- Hg2CdZnS4 (I-42m), temperature: 300: r²SCAN+rVV10 r2SCAN-BTE phonon thermal conductivity at 300 K, maximised over all directions 1.24 W m⁻¹ K⁻¹, Tr(κ_L)/3 of the isotopically pure material at 300 K (BTE, r2SCAN functional) 1.06 W m⁻¹ K⁻¹, r2SCAN BTE 4ph share of heat-carrying phonon scattering at T = 300 K 39.8 %, thermal-conductivity-weighted median phonon mean free path at 300 K from r2SCAN BTE calculations 6.7 nm, BTE-calculated LTC along the a axis at 300 K using r2SCAN 1.24 W m⁻¹ K⁻¹, b-axis κ_l at T = 300 K obtained by solving the BTE with the r²SCAN functional 1.24 W m⁻¹ K⁻¹
- Ir3RuHf4 (#139): r²SCAN magnitude of the Hf quadrupole coupling constant 718 MHz, max. NQR freq. (Hf) 138 MHz, EFG asymmetry parameter η at the Ru site 0.00
- ThNI (P4/nmm), C on N's site, in the growth that favours it most: r²SCAN+rVV10 with HSE06 band edges (remark: further charges may be stable) formation energy with the Fermi level at midgap 0.98 eV
- Nb6Sr7O21 (#148), neutral Sr vacancy defect (Vac(Sr)), Wyckoff position 3a at (0, 0, 0), Sr-rich limit: r²SCAN defect formation enthalpy ΔH_f 3.01 eV
- Sc5AsS4 (#71), (011) surface plane, top layer S, then Sc, S, Sc, S, Sc and S and, on the other side, top layer Sc, then As: r²SCAN surface energy γ̄ (mean of top and bottom surfaces) 0.93 J/m², mean tensile surface stress averaged over in-plane directions 1.3 N/m
- ordered Ga1.5Al0.5NP (#156): PET-OMat-S (machine-learned potential) lowest optical-branch frequency at the BZ center (negative for an imaginary mode) 62.61 cm^-1
- Zn2PdHf (#216): r²SCAN V/N 15.8 Å^3/atom
- CaC6 (P63/mmc): r²SCAN ħω_p 5.91 eV, rms Fermi velocity ⟨v_F²⟩^(1/2) 8.14 ×10⁵ m/s, figure of merit ρ_0λ 12.0 ×10⁻¹⁶ Ω m², minimum plasma frequency 3.51 eV, ω_p,max 6.80 eV, figure of merit ρλ along the optimal transport axis 9.24 ×10⁻¹⁶ Ω m²
- Sn2Au2Ni (#141), 119Sn Mössbauer effect: r²SCAN isomeric shift of Sn referred to CaSnO3 or SnO2 2.20 mm/s, quadrupolar splitting for Sn 1.50 mm/s, electric field gradient V_zz at Sn -17.9 ×10²¹ V/m², EFG asymmetry parameter η at the Sn site 0.25
- CdMg2TeSe2 (#36): r²SCAN+rVV10 electric field gradient V_zz at Te -10.7 ×10²¹ V/m², EFG asymmetry parameter η at the Te site 0.78, electric field gradient V_zz at Se 7.04 ×10²¹ V/m², EFG asymmetry parameter η at the Se site 0.18
- AgIn5 (P-62m): PBEsol+D3(BJ) calculated VBM–CBM gap 0.00 eV
- In4B2P5As (#156): GGA-PBEsol heat of formation 0.15 eV/atom
- Ru2Ba5O9Br2 (#194): r²SCAN average volume of barium atoms by Bader partitioning 24.8 Å³, average volume of ruthenium atoms by Bader partitioning 9.9 Å³, average volume of oxygen atoms by Bader partitioning 14.1 Å³, average volume of bromine atoms by Bader partitioning 43.8 Å³
- CoNi3 (I4/mmm): HSE (remark: doubtful: it includes the strain energy of another functional's geometry) heat of formation -0.09 eV/atom
- CrV4CN4 (#107), in the Ti4CrCN4 lattice: r²SCAN (remark: doubtful) DOS near E_F (about ±0.2 eV) 0.888 states/eV per atom, degree of spin polarisation around E_F 30.27 %, maximum spin magnetic moment on a single atom 1.176 μ_B
- Nb2UK3O9 (#164): r²SCAN+U calculated VBM–CBM gap 1.83 eV
- PdRh6Mo (#123): r²SCAN V/N 14.0 Å^3/atom
- D023 ZrAl3 (I4/mmm), (101) surface, ending in Al over Al and Zr: r²SCAN work function 4.14 eV; vs observed: ZrAl3 (phase not stated): work function 3.31 eV (1400 K, approximate)
- Au2RhLa6C (#14): r²SCAN N(E_F) 0.94 per eV per atom
- AuNb2Hf (#99): r²SCAN EFG asymmetry parameter η at the Hf site 0.00, max. NQR freq. (Hf) 95.4 MHz
- Sn2IrY6 (#189): r²SCAN total magnetic moment per atom 0.19 Bohr magnetons per atom
- PuAgKTeSe2 (#11): r²SCAN+rVV10 Pu spin moment magnitude (with SOC) 4.18 μ_B, net spin magnetic moment including spin–orbit interaction 4.05 μB per formula unit
- Pd3SbTe (Pmc21): r²SCAN ħω_p 3.49 eV, rms Fermi velocity ⟨v_F²⟩^(1/2) 4.13 ×10⁵ m/s, figure of merit ρ_0λ 18.8 ×10⁻¹⁶ Ω m², minimum plasma frequency 2.37 eV, ω_p,max 4.61 eV, figure of merit ρλ along the optimal transport axis 11.9 ×10⁻¹⁶ Ω m²
- AgCrHfS4 (Imma): r²SCAN average frequency weighted by the Ag partial VDOS 89 cm^-1, average frequency weighted by the Cr partial VDOS 214 cm^-1, average frequency weighted by the Hf partial VDOS 99 cm^-1, average frequency weighted by the S partial VDOS 264 cm^-1